Calculated properties

| crystal | space group | system | theory | share of the heat-carrying phonons' scattering that is by four-phonon collisions at 300 K by the Boltzmann equation in r2SCAN+U [%] | free path beyond which half of the heat is carried at 300 K by the Boltzmann equation in r2SCAN+U [nm] |
|---|---|---|---|---|---|
| CoTlPO4 | No. 4 | temperature: 300 | r²SCAN+U | 33.6 | 4.0 |